According to PET-OMat-S (machine-learned potential), Rh7Ga (space group Fm-3m) (remark: without LO-TO splitting) has a top zone-centre optical mode of 255 cm-1.
According to r2SCAN, YAg6Sn6 (space group Immm) has a worst-axis resistivity scaling figure of merit ρ_0 × λ of 28.5 ×10⁻¹⁶ Ω m².
According to r2SCAN+rVV10, Rb2BaSrBr6 (space group P21/c) has a Rb 4p PDOS per atom integrated over occupied states of 6.0, a centroid of the occupied Rb 4p PDOS (E_VBM = 0) of -8.75 eV, a Ba 5p PDOS per atom integrated over occupied states of 6.0, a centroid of the occupied Ba 5p PDOS (E_VBM = 0) of -10.73 eV, a Br 4p PDOS per atom integrated over occupied states of 5.8 and a centroid of the occupied Br 4p PDOS (E_VBM = 0) of -0.64 eV.
At the r2SCAN+U level, RbNpO2(NO3)3 (space group R-3c) shows an absolute value of eQV_zz/h at the nitrogen nucleus of 0.382 MHz and a N NQR frequency ν_NQR (highest line) of 0.332 MHz.
According to r2SCAN, Y3Ga2SnGe (space group Cm) has an a-axis length of 10.97 Å, a b lattice parameter of 4.267 Å, a cell length c of 7.634 Å, a calculated density of 6.052 g/cm^3, a mean NN distance of 2.744 Å and a lattice parameter β (conventional cell) of 113.4 °.
At the PBEsol level, La2PtNiB2N2 (space group P-4m2) shows a lowest zone-centre optic mode frequency (negative when imaginary) of 107.0 cm-1, an e-ph resistivity at 300 K (I ∥ ab) of 26.62 uOhm cm, a ρ_ph(300 K) along c of 28.84 uOhm cm, an e-ph coupling constant of 0.582 and an average distance an electron travels between collisions at 300 K of 5.401 nm.
At the r2SCAN level, Ba5AgZn2 (space group I4/mcm) shows a Fermi-level DOS projected onto Ba 5d orbitals (per eV per Ba atom) of 1.08, a Fermi-level DOS projected onto Ag 4d orbitals (per eV per Ag atom) of 0.031 and a Fermi-level DOS projected onto Zn 3d orbitals (per eV per Zn atom) of 0.007.
According to HSE06, KNa3Ag2As2 (space group Pm) has a calculated bandgap of 1.20 eV.
According to r2SCAN, Ca2Zn6In (space group P-3m1) has a spectral width of the hyperbolic regime of 0.00 eV and a mean imaginary dielectric constant ε₂ due to interband transitions at wavelengths of 800 to 2500 nm of 61.
According to r2SCAN, La3Ir4Ga7 (space group C2/m) has a formation energy from the elements of -0.74 eV/atom.
At the r2SCAN level, Th3Ni3Sn4 (space group I-43d) shows a Fermi-level DOS including spin-orbit effects of 1.04 per eV per atom.
At the r2SCAN level, ZnIn3AsSe4 (space group P1) shows a phononic thermal conductivity κ_ph parallel to the crystallographic a axis at 300 K from the BTE at the r2SCAN level of 4.78 W/m-K, a b-axis lattice thermal conductivity at 300 K from the Boltzmann transport equation with r2SCAN of 5.13 W/m-K, a phonon thermal conductivity along the c axis at 300 K from r2SCAN Boltzmann transport calculations of 5.51 W/m-K, a MFP below which phonons contribute 50% of κ_lat at 300 K (r²SCAN, BTE) of 117.3 nm, a κ_L (avg., isotopically pure, 300 K, r2SCAN-BTE) of 5.32 W/m-K and a proportion of heat-carrying phonon scattering due to four-phonon interactions in an r2SCAN BTE calculation at 300 K of 9.1 %.
According to HSE06, TlNiCrCl6 (space group P312) has a calculated bandgap of 3.38 eV.
At the r2SCAN level, the (101) facet of Ga2SiSe (space group I-42d) (terminated by half a plane of Ga over Se) shows an unoccupied surface-state position below the conduction band edge of 0.26 eV and a direction-averaged surface stress (tensile positive) of 1.0 N/m.
According to r2SCAN + SOC, electrons in In2TeS2 (space group I41md) has a thermoelectric power at 300 K and a carrier density of 1e+18 cm⁻³ of -320 uV/K, a thermoelectric power at 300 K and a carrier density of 1e+19 cm⁻³ of -140 uV/K and a thermoelectric power at 300 K and a carrier density of 1e+20 cm⁻³ of -38 uV/K.
According to PBEsol, Lu2SSeH2 (space group P-3m1) has a lowest zone-centre optic mode frequency (negative when imaginary) of 94.25 cm-1, a mean electronic dielectric constant ε_∞ of 8.948, a static refractive index n(0) averaged over directions of 2.991 and a birefringence Δn (n_e − n_o) of -0.084.
At the rev-vdW-DF2 level, VS2 (vanadium disulfide) (space group P-3m1) (using the SeS2 cell parameters) shows a mean NN distance of 2.440 Å and a ⟨d_NN⟩ (V site, 6-fold coordination) of 2.440 Å.
According to PBEsol, AlNiP (space group P-6m2) has a lowest zone-centre optic mode frequency (negative when imaginary) of 126.6 cm-1.
At the r2SCAN level, YAu8Al2 (space group C2/m) shows a formation energy from the elements of -0.43 eV/atom.
At the r2SCAN+rVV10 with HSE06 band edges level, a LaBi(100) (Fm-3m) contact on BaCl2(100) (Pnma) (remark: this method failed a lab check: a barrier's change between two metals on one substrate) shows an electron Schottky barrier of 1.86 eV and a hole Schottky barrier of 4.39 eV.
At the r2SCAN level, BaPtGe3 (space group I4mm) shows an a-axis plasma energy of 5.0 eV and a ħω_p,c of 4.0 eV.
At the r2SCAN level, Mg5RhAg4 (space group P4/mmm) shows a ħω_p (intraband, unscreened) of 6.76 eV, a smallest principal value of unscreened ħω_p of 6.48 eV, a lowest plasmon excitation energy of 8.00 eV, a negative of the ratio of the real to the imaginary part of the permittivity at 633 nm of 0.93, a percentage of solar radiation absorbed by an opaque slab of 21 % and a light transmittance τ_v of a 10 nm layer of 27 %.
According to r2SCAN+rVV10, Ca6RuTe2 (space group P-62m) has a logarithmic volume derivative of the magnetic moment of 1.89 and a bulk modulus −V(∂P/∂V) of 36.8 GPa.
According to HSE06, LaBi3Ni4O12 (space group P1) has a calculated minimum direct energy gap of 1.77 eV and a calculated energy gap including spin-orbit interaction of 1.62 eV.
According to HSE06, nickel replacing molybdenum in Al2MoO6 (space group P42/mnm) (remark: further charges may be stable) has a (-/0) thermodynamic transition level above the valence band edge of 0.07 eV, a (-/0) thermodynamic transition level below the conduction band edge of 2.13 eV, a (2-/-) thermodynamic transition level above the valence band edge of 0.75 eV and a (2-/-) thermodynamic transition level below the conduction band edge of 1.46 eV.
According to r2SCAN, RaAl2Sb2O7 (space group R32) has a formation energy from the elements of -2.53 eV/atom.
At the r2SCAN level, CuBeP (space group P4/nmm) shows a conduction-band effective mass parallel to the ab plane of 0.31 m_e and an electron effective mass along the c axis of 2.2 m_e.
At the r2SCAN level, Ag5S (space group Cmmm) shows a perceptual lightness L* of 77, a CIELAB a* of -1, a b* coordinate in CIELAB colour space of 4 and a C*_ab of 5.
At the r2SCAN level, YPd4CuZn2 (space group R-3m) shows a reflectance at a wavelength of 450 nm of 52 %, a reflectance at a wavelength of 550 nm of 55 %, a reflectance at a wavelength of 633 nm of 60 % and a reflectance at a wavelength of 650 nm of 62 %.
According to r2SCAN, AgAlGeO4 (space group I-4) (T/K = 300) has an a-axis lattice thermal conductivity of a single 100 nm grain of 2.3 W/m-K, an intragrain lattice thermal conductivity along b for a grain size of 100 nm of 2.3 W/m-K and a lattice thermal conductivity κ_L of an individual 100 nm crystallite along the c axis of 1.9 W/m-K.
At the r2SCAN level, LiLuF4 (lithium lutetium fluoride) (space group I41/a) shows a distance between the nearest lithium and fluorine atoms of 1.88 Å and a distance between the nearest lutetium and fluorine atoms of 2.20 Å.
According to HSE06, nitrogen replacing oxygen in Ca2PtSnO6 (space group P21/c) (Wyck. 4e, frac. coords [0.14, 0.2, 0.45]) has a (-/0) thermodynamic transition level above the valence band edge of 1.79 eV and a (-/0) thermodynamic transition level below the conduction band edge of 0.96 eV.